Calculated properties

formula  space group  method  remark  onset of direct absorption at 1 per μm [eV]  computed onset above band gap [eV]  onset of direct absorption at 10 per μm [eV]  direct absorption at 589 nm [per μm]  efficiency of an ideal solar cell 0.5 μm thick by direct absorption [%]
Na4CeTb3S8  No. 166  r²SCAN shifted to the HSE06 gap  4f levels left out  3.07  0.30  5.47  0.00  3.3